{"compound": "palmierite-type barium orthovanadate", "system": "W dopant on a vanadium site", "method": "r2SCAN with HSE06 band edges", "remark": "further charges may be stable", "charge-state transition level (0/+) referenced to the VBM [eV]": 4.32, "charge-state transition level (0/+) under the CBM [eV]": 1.06}
{"compound": "tetradymite-type Bi2TeSe2", "system": "Te self-interstitial", "method": "r2SCAN+rVV10 with HSE06 band edges", "remark": "further charges may be stable", "charge-state transition level (0/4+) referenced to the VBM [eV]": 0.60, "charge-state transition level (0/4+) under the CBM [eV]": 0.59}